{"compound": "MgSc7", "space_group": "P-6m2, hexagonal", "method": "r2SCAN+rVV10", "cell volume (Z = 1) [Å³]": 196.2}
{"compound": "Cr2SnTe5", "space_group": "P3", "method": "r2SCAN+rVV10", "cell volume (Z = 9) [Å³]": 2025, "volume per atom [Å³]": 28.13}
{"compound": "C6H4F4Br2N2", "space_group": "P-1", "method": "HSE06+D3", "cell volume (Z = 1) [Å³]": 250.2}
{"compound": "CsAgAu2Se2", "space_group": "C2/m, monoclinic", "method": "r2SCAN+D3(BJ)-ATM", "cell volume (Z = 2) [Å³]": 366.7}
{"compound": "ZnInSnN3", "space_group": "Cc, monoclinic", "method": "r2SCAN meta-GGA", "cell volume [Å³]": 341.2, "number of atoms in the cell": 24, "volume per atom [Å³]": 14.22}
{"compound": "Mg5Ga", "space_group": "R32", "method": "DFT-LDA", "cell volume (hexagonal axes) [Å³]": 363.7, "number of atoms in the cell": 18, "volume per atom [Å³]": 20.21}
{"compound": "KAl6", "space_group": "Pm-3m, cubic", "method": "PET-OMAD-S (machine-learned potential)", "cell volume (Z = 1) [Å³]": 236.7, "volume per atom [Å³]": 33.81}
{"compound": "LaMnGe", "space_group": "P4/nmm, tetragonal", "method": "SevenNet-0 (machine-learned potential)", "cell volume [Å³]": 131.0, "number of formula units Z": 2}
{"compound": "TaNb5C6", "space_group": "R32, rhombohedral", "method": "r2SCAN meta-GGA", "cell volume (hexagonal axes) [Å³]": 473.3, "number of atoms in the cell": 36}
{"compound": "Na2ZnSi", "space_group": "Cmcm", "method": "r2SCAN meta-GGA", "cell volume (Z = 4) [Å³]": 361.3}
{"compound": "NbWTi2O8", "space_group": "Cm, monoclinic", "method": "r2SCAN+D3(BJ)-ATM", "cell volume (24 atoms) [Å³]": 280.1}
{"compound": "Ti6N7", "space_group": "P-3m1", "method": "r2SCAN meta-GGA", "cell volume (13 atoms) [Å³]": 123.5, "volume per atom [Å³]": 9.500}
{"compound": "Mn2Fe2CoPd2Ni", "space_group": "Fmmm, orthorhombic", "method": "MACE-MPA-0 (machine-learned potential)", "cell volume [Å³]": 419.9, "number of formula units Z": 4}
{"compound": "Ba4Re6O19", "space_group": "I23", "method": "r2SCAN meta-GGA", "cell volume [Å³]": 828.2, "number of atoms in the cell": 58}
{"compound": "LaRhP", "space_group": "I4_1md, tetragonal", "method": "vdW-DF-cx", "cell volume (12 atoms) [Å³]": 244.0}
{"compound": "W2Re2TeSSe6", "space_group": "Pm, monoclinic", "method": "r2SCAN+rVV10", "cell volume [Å³]": 250.8, "number of formula units Z": 1}
{"compound": "Y3AgO6", "space_group": "P2/m, monoclinic", "method": "r2SCAN meta-GGA", "cell volume [Å³]": 133.7, "number of atoms in the cell": 10}
{"compound": "Mo6Ni7", "space_group": "R-3m, rhombohedral", "method": "r2SCAN meta-GGA", "cell volume (hexagonal axes, Z = 3) [Å³]": 493.4}
{"compound": "Al3PNSb", "space_group": "Imm2, orthorhombic", "method": "DFT (PBE)", "cell volume (Z = 2) [Å³]": 228.2, "volume per atom [Å³]": 19.02}
{"compound": "Si8Ge7C", "space_group": "F-43m, cubic", "method": "PET-OMat-S (machine-learned potential)", "cell volume [Å³]": 1292, "number of atoms in the cell": 64}
{"compound": "Ba2SrZr2PbO9", "space_group": "P-3m1, trigonal", "method": "r2SCAN meta-GGA", "cell volume (15 atoms) [Å³]": 224.3}
{"compound": "Re2S3Te", "space_group": "Pmn21", "method": "rev-vdW-DF2", "cell volume [Å³]": 234.8, "number of formula units Z": 2, "volume per atom [Å³]": 19.57}
{"compound": "Mg2AsTe2", "space_group": "P6_3/mmc, hexagonal", "method": "TPSS", "cell volume [Å³]": 257.4, "number of formula units Z": 2}
{"compound": "TaRh2", "space_group": "I41/amd", "method": "MACE-MPA-0 (machine-learned potential)", "cell volume [Å³]": 364.8, "number of atoms in the cell": 24}